DFT (r2SCAN) predicts that C16 Zr2Ni (I4/mcm, tetragonal) has a unit cell volume of 219.7 Å³ and a number of formula units Z of 4. DFT (PBEsol) gives Fe5ZnO8 (F-43m, cubic) (remark: not the ground state) a unit cell volume (Z = 4) of 525.9 Å³ and a volume per atom of 9.392 Å³. MACE-MPA-0 (machine-learned potential) gives LiAgPb2Br6 (R3, rhombohedral) a unit cell volume (hexagonal axes) of 958.0 Å³, a number of atoms in the cell of 30 and a volume per atom of 31.93 Å³. DFT (PBEsol) gives SnGe5 (P2_1, monoclinic) a unit cell volume of 263.2 Å³, a number of atoms in the cell of 12 and a volume per atom of 21.94 Å³.